Computed values

According to r2SCAN+rVV10 with HSE06 band edges, interstitial Cl in Cs2NaErCl6 (space group Fm-3m) has a zero phonon line (electron capture at charge 0) of 4.65 eV, a relaxation energy (electron capture at charge 0) of 1.13 eV, a mean phonon energy (electron capture at charge 0) of 27 meV, a lower bound on the Huang Rhys factor (electron capture at charge 0) of 42.0, a classical barrier to nonradiative capture (electron capture at charge 0) of 2.74 eV and an emission peak if radiative (electron capture at charge 0) of 3.52 eV.